cubic Pt7Sb (Fm-3m)
functional: DFT (r2SCAN)
V/N: 15.9 Å3/atom